Computed values

Task: estimate the r2SCAN result for Ca3 Mg3 Ni4 O12 in Cmmm.
Answer: unit cell volume (Z = 2) 484.4 Å³ and volume per atom 11.01 Å³

Task: estimate the r2SCAN+rVV10 result for Al1 Cu1 Mg2 Te4 in I-42m.
Answer: unit cell volume 481.6 Å³ and number of atoms in the cell 16

Q: What does r2SCAN+rVV10 give for Ca3 Ru1 in Cmcm?
A: The unit cell volume (Z = 4) is 466.1 Å³ and the volume per atom is 29.13 Å³.

Task: estimate the PBEsol result for B2 ScAg.
Answer: unit cell volume 38.64 Å³ and number of atoms in the cell 2

Q: What does LAK give for TiHfC2 in R-3m?
A: The unit cell volume (hexagonal axes) is 138.5 Å³ and the number of atoms in the cell is 12.

Task: estimate the r2SCAN result for Ir1 Ni1 Si1 in F-43m.
Answer: unit cell volume 161.3 Å³, number of atoms in the cell 12 and volume per atom 13.44 Å³

Q: What does r2SCAN give for C6 Mn2 N6 Pt3 in C2/m?
A: The unit cell volume is 434.9 Å³ and the number of atoms in the cell is 34.

Q: What does HSEsol give for As2 B1 In4 P1 Sb2 in Cm?
A: The unit cell volume (20 atoms) is 518.3 Å³.

Task: estimate the PET-OMat-S+D3(BJ) (machine-learned potential) result for C6 N4 in P21/c.
Answer: unit cell volume 313.7 Å³ and number of formula units Z 2

Q: What does PET-OMat-S (machine-learned potential) give for Au1 Co2 Ni1 Sn4 in P2/m?
A: The unit cell volume is 149.3 Å³ and the number of formula units Z is 1.

Task: estimate the r2SCAN result for Li2Cr2O7·2H2O in C2/c.
Answer: unit cell volume 723.5 Å³ and number of formula units Z 4

Task: estimate the PBEsol result for Ag3 Dy1 Ga2 in P6/mmm.
Answer: unit cell volume 114.3 Å³ and number of formula units Z 1

Q: What does r2SCAN give for Au2Sn2Sb in Cmc21?
A: The unit cell volume is 537.5 Å³, the number of formula units Z is 4 and the volume per atom is 26.87 Å³.

Q: What does r2SCAN give for Ge1 S2 Sc4 in Cmcm?
A: The unit cell volume is 543.8 Å³ and the number of formula units Z is 4.

Task: estimate the BEEF-vdW result for CsYZnSe3 in Cmcm.
Answer: unit cell volume 762.5 Å³ and number of formula units Z 4

Task: estimate the r2SCAN result for PrAl22O34 in P1.
Answer: unit cell volume (57 atoms) 611.0 Å³